Simulation summary

Within PBEsol on HSE06 bands+SOC, YScAl2N4 (space group R3m) is found to have a hole mobility in the ab plane at room temperature of 187.4 cm²/Vs, a hole mobility parallel to c at room temperature of 533.5 cm²/Vs, a μ_p (∥ strained plane, avg., 300 K) of 360.5 cm²/Vs and a component of the hole mobility tensor normal to the strained plane at room temperature of 187.4 cm²/Vs.